First-principles data

r2SCAN+rVV10 with HSE06 band edges gives substitutional chlorine on the selenium site in BaSe3 (P-421m) (4e (0.19, 0.69, 0.48), under optimal growth conditions for forming this defect) a formation energy with Fermi level in mid gap of 1.06 eV.

r2SCAN with HSE06 band edges predicts that an antimony self-interstitial in Li3SbO4 (P2/c) (growth conditions most conducive to defect formation) (remark: further charges may be stable) has a formation energy with Fermi level in mid gap of 2.59 eV.

r2SCAN with HSE06 band edges predicts that the tantalum vacancy in wolframite TaInO4 (P2/c) (growth conditions most conducive to defect formation) (remark: further charges may be stable) has a formation energy with Fermi level in mid gap of 7.08 eV.

r2SCAN+rVV10 with HSE06 band edges gives the arsenic vacancy in chalcopyrite In0.5Al0.5As (growth conditions most conducive to defect formation) (remark: further charges may be stable) a formation energy with Fermi level in mid gap of 2.49 eV.

r2SCAN with HSE06 band edges predicts that Ca vacancy in Ca2Hf7O16 (R-3) (in the growth that favours it most) has a formation energy with Fermi level in mid gap of 0.22 eV.

r2SCAN with HSE06 band edges predicts that a germanium self-interstitial in MgGeO3 ilmenite (growth conditions most conducive to defect formation) (remark: further charges may be stable) has a formation energy with Fermi level in mid gap of 4.22 eV.

r2SCAN+rVV10 with HSE06 band edges predicts that substitutional antimony on the tellurium site in In2MoO10Te2 (P21/c) (4e (0.19, 0.19, 0.47), under optimal growth conditions for forming this defect) has a formation energy with Fermi level in mid gap of 1.11 eV.

r2SCAN+rVV10 with HSE06 band edges gives Zn vacancy in CdZnTe2 (P3m1) (in the growth that favours it most) a formation energy with Fermi level in mid gap of 0.55 eV.

r2SCAN with HSE06 band edges predicts that substitutional fluorine on the sulfur site in CuLaOS (P4/nmm) (growth conditions most conducive to defect formation) has a formation energy with Fermi level in mid gap of 2.47 eV.

r2SCAN with HSE06 band edges predicts that substitutional oxygen on the fluorine site in AuBaSF (Cmme) (growth conditions most conducive to defect formation) has a formation energy with Fermi level in mid gap of 0.42 eV.

r2SCAN+rVV10 with HSE06 band edges predicts that substitutional chlorine on the oxygen site in PdI2O6 (Pbca) (Wyckoff position 8c at (0.12, 0.68, 0.61), chemical potentials set by the host's decomposition phases) has a formation energy with Fermi level in mid gap of 2.21 eV.

r2SCAN with HSE06 band edges gives interstitial Bi in α-Bi2O3 (P21/c) (in the growth that favours it most) a formation energy with Fermi level in mid gap of 3.45 eV.